Compound & Symmetry & Functional & Result \\
\hline
Rb2PtBr2F4 & I4/mmm & DFT (r2SCAN) & nearest-neighbour Pt–F distance 1.96 angstrom; nearest-neighbour Pt–Br distance 2.46 angstrom; nearest-neighbour Rb–F distance 3.26 angstrom \\
PSI & C2/m & HSE06+D3(BJ) & E_form -0.3 eV/atom \\
ReRu₆Ga₅ & Cmmm & DFT (r2SCAN) & calculated E_gap 0.0 eV \\
SrCdInCl₅ & C2/c & r2SCAN+rVV10 & Cl 3p-band center vs. VBM (occupied states) -2.31 eV \\